Computed values

* Fe3MnNi6 (space group P2_1/m, no. 11): PBEsol cell volume V (Z = 2) 216.9 Å³
* MgNi4Sn3Y2 (space group P-4m2, no. 115): r²SCAN cell volume 188.3 Å³, number of formula units Z 1
* GdN2NbS (space group P3m1, no. 156): PBE unit cell volume 76.35 Å³, number of formula units Z 1
* CoPt5Ni6 (space group Immm): EAM (force field) cell volume (24 atoms) 294.1 Å³
* O2RbTm (space group R-3m, no. 166): r²SCAN cell volume V (hexagonal axes, 12 atoms) 196.2 Å³, volume per atom 16.35 Å³
* MoCo5 (space group P-62m): optB88-vdW volume of the conventional unit cell (6 atoms) 67.23 Å³
* BRe2Ta (space group Pnma, no. 62): PBE volume of the conventional unit cell 212.2 Å³, number of formula units Z 4
* CdLi2Sn2 (space group I4_1/amd, no. 141): r2SCAN+rVV10 unit cell volume (20 atoms) 446.8 Å³, volume per atom 22.34 Å³
* MgPu2I6 (space group C2/m): r2SCAN+rVV10 cell volume (18 atoms) 679.3 Å³
* Be4B (space group P4/nmm): r²SCAN unit-cell volume (Z = 2) 78.70 Å³
* CdGa2O6Si (space group R3, no. 146): r²SCAN cell volume (hexagonal axes, Z = 6) 595.8 Å³
* NaBa2FeS4 (space group P-1): r²SCAN volume of the conventional unit cell (16 atoms) 420.5 Å³
* NaAgNi3O8 (space group R-3m): r2SCAN+U cell volume (hexagonal axes, 39 atoms) 498.8 Å³, volume per atom 12.79 Å³
* AsCs2TeTl (space group C2/m, no. 12): r²SCAN unit cell volume 902.8 Å³, number of atoms in the cell 20
* BiPb4 (space group P-3m1, no. 164): HSE06 volume of the unit cell (5 atoms) 155.2 Å³
* NaMgF3 (space group Pnma): r²SCAN volume of the unit cell 222.2 Å³, number of formula units Z 4, volume per atom 11.11 Å³
* 3R-indium(II) selenide: revTPSS (remark: it relaxed far from the starting structure) conventional cell volume (hexagonal axes, Z = 6) 434.6 Å³
* LaCuIn6 (space group P4/mmm): r²SCAN unit cell volume (8 atoms) 201.0 Å³
* Ga4Bi3Sb (space group P-43m): r2SCAN+rVV10 unit cell volume 245.8 Å³, number of atoms in the cell 8, volume per atom 30.72 Å³
* CIn2OTi4 (space group P-3m1, no. 164): r²SCAN conventional cell volume 117.2 Å³, number of atoms in the cell 8
* omega-elemental tantalum: r²SCAN unit-cell volume 55.16 Å³, number of atoms in the cell 3
* TaGe (space group I41md): PET-MAD-S 1.6 (machine-learned potential) volume of the unit cell (8 atoms) 141.4 Å³
* Cd2Hg4S5Se (space group Cm, no. 8): PBEsol unit cell volume 616.8 Å³, number of formula units Z 2
* Cu2HfSc2 (space group P-3m1, no. 164): SCAN unit cell volume (5 atoms) 94.40 Å³, volume per atom 18.88 Å³
* GaLi2ScSe4 (space group I-4, no. 82): r²SCAN conventional cell volume (Z = 2) 399.7 Å³, volume per atom 24.98 Å³
* CCr2O (space group P-6m2, no. 187): SevenNet-0 (machine-learned potential) volume of the conventional unit cell 41.54 Å³, number of formula units Z 1
* La2OS2 (space group Pnma, no. 62): PBE unit-cell volume 467.9 Å³, number of formula units Z 4
* AlNd2Ni2 (space group Immm, no. 71): r²SCAN unit-cell volume 200.2 Å³, number of formula units Z 2
* AuH5K2 (space group I4mm, no. 107): r²SCAN volume of the conventional unit cell 274.1 Å³, number of atoms in the cell 16
* CaO6PtSr2 (space group P2_1/c, no. 14): r²SCAN unit cell volume 276.2 Å³, number of atoms in the cell 20
* MoSi2Ti (space group Pmm2, no. 25): MS1 unit cell volume (Z = 1) 58.19 Å³
* NiS6Ta2 (space group C2/m, no. 12): r2SCAN+rVV10 unit cell volume (Z = 2) 342.5 Å³